First-principles data

intermetallic Nb₃Au [P4/mmm, tetragonal] by WC -> mean density of states in a window of roughly ±0.2 eV centred on EF 0.965 states/eV per atom, mean magnitude of the group velocity on the Fermi surface 3.636 10⁵ m/s, free-carrier plasma energy averaged over all directions 5.120 eV, bare in-plane plasma frequency ωp,ab 4.906 eV, bare c-axis plasma frequency ωp,c 5.521 eV, ρ × λ (directional average) 8.853 10⁻¹⁶ Ω m²
Sc₄ZrN₅ (scandium zirconium nitride) [I4/m, tetragonal], biaxially strained by +0.5% in the (100) plane by r2SCAN -> mean density of states in a window of roughly ±0.2 eV centred on EF 0.144 states/eV per atom, energy relative to the unstrained structure 0.904 meV/atom, avg. in-plane stress (+ = tension) 2.493 GPa
intermetallic Nb₂Co₃Al [Cmmm, orthorhombic] by PBEsol -> mean density of states in a window of roughly ±0.2 eV centred on EF 1.033 states/eV per atom
W4C3 [Cmmm] by vdW-DF2 -> mean density of states in a window of roughly ±0.2 eV centred on EF 0.360 states/eV per atom
PtNi5 [P-6m2] by r2SCAN -> mean density of states in a window of roughly ±0.2 eV centred on EF 1.347 states/eV per atom, spin polarization ratio near the Fermi energy -77.31 %, maximum atom-resolved spin moment 0.860 Bohr magnetons
intermetallic Au₇Ag₂ [P-31m, trigonal] by OFR2 -> mean density of states in a window of roughly ±0.2 eV centred on EF 0.263 states/eV per atom
intermetallic Mg₂Y₃In [P-3m1, trigonal] by vdW-DF-cx -> mean density of states in a window of roughly ±0.2 eV centred on EF 0.939 states/eV per atom
intermetallic MgCu₂In, (110)-oriented film, ca. 11 Å thick by HSE06 -> mean density of states in a window of roughly ±0.2 eV centred on EF 0.254 states/eV per atom
intermetallic Mg₂ScSn [P4/mmm, tetragonal], biaxially strained by -1.2% in the (001) plane by SG4 -> mean density of states in a window of roughly ±0.2 eV centred on EF 0.365 states/eV per atom, mean magnitude of the group velocity on the Fermi surface 6.544 10⁵ m/s, energy relative to the unstrained structure 2.968 meV/atom, avg. in-plane stress (+ = tension) -1.888 GPa
intermetallic CaInSn [P6₃/mmc, hexagonal], at 1 GPa by r²SCAN+SOC -> mean density of states in a window of roughly ±0.2 eV centred on EF 0.312 states/eV per atom
intermetallic TiRh₅ [Cmmm, orthorhombic] by LDA -> mean density of states in a window of roughly ±0.2 eV centred on EF 1.046 states/eV per atom
intermetallic Ta₄Mo [I4/mmm, tetragonal] by LDA -> mean density of states in a window of roughly ±0.2 eV centred on EF 1.163 states/eV per atom
strontium diazenide [C2/c, monoclinic] by r²SCAN+SOC -> mean density of states in a window of roughly ±0.2 eV centred on EF 0.456 states/eV per atom
BaPdP (barium palladium phosphide) [P6₃/mmc, hexagonal] by WC -> mean density of states in a window of roughly ±0.2 eV centred on EF 0.637 states/eV per atom
ScNb₃C₂P₂ [P3m1, trigonal], -0.5% uniaxial deformation along [1-100] by HSE06 -> mean density of states in a window of roughly ±0.2 eV centred on EF 0.193 states/eV per atom, energy relative to the unstrained structure 0.278 meV/atom, uniaxial stress (+ tensile, − compressive) -1.381 GPa
Tl4SbPBi2 [I-4] by r2SCAN -> mean density of states in a window of roughly ±0.2 eV centred on EF 0.134 states/eV per atom
ScPd₆Sb (scandium palladium antimonide) [P4/mmm, tetragonal] by r2SCAN -> mean density of states in a window of roughly ±0.2 eV centred on EF 0.333 states/eV per atom
CoNiP [P-62m], on the lattice of RhNiP by OFR2 -> mean density of states in a window of roughly ±0.2 eV centred on EF 0.708 states/eV per atom, spin polarization ratio near the Fermi energy -15.97 %, maximum atom-resolved spin moment 0.083 Bohr magnetons
HfTaSe₂Te₂ [Cm, monoclinic], two-dimensional (2D) nanosheet, N = 2 layers by HSE03 -> mean density of states in a window of roughly ±0.2 eV centred on EF 0.404 states/eV per atom
BaAu₂Sb₂ (barium gold antimonide) [P2₁/m, monoclinic] by HSE03+SOC -> mean density of states in a window of roughly ±0.2 eV centred on EF 0.306 states/eV per atom
ZrRhAs [P-62m], (10-10) surface, 17.2 Å film by r2SCAN (remark: doubtful: the cell's symmetry or starting geometry may have kept it from a lower structure) -> mean density of states in a window of roughly ±0.2 eV centred on EF 0.487 states/eV per atom
Ba₂NiP₂ (barium nickel phosphide) [I4/mmm, tetragonal], at 2 GPa by r2SCAN (remark: doubtful: the average over energy may be far from the value at the Fermi level itself, and can even change the other way) -> mean density of states in a window of roughly ±0.2 eV centred on EF 0.304 states/eV per atom
tantalum monoboride [Pnma, orthorhombic] by MS-B86bl -> mean density of states in a window of roughly ±0.2 eV centred on EF 0.185 states/eV per atom
dimolybdenum boride [P-31m, trigonal] by LDA (VWN) -> mean density of states in a window of roughly ±0.2 eV centred on EF 0.539 states/eV per atom